Calculated properties

V2O3(SeO3)2 [P21/c], Cl on O's site, site 4e at 0.06 0.54 0.84, in the growth that favours it most
functional: r2SCAN+rVV10 with HSE06 band edges
remark: further charges may be stable
E_f(q = +1, EF = E_VBM): -0.86 eV
E_f(q = 0, EF = E_VBM): 1.54 eV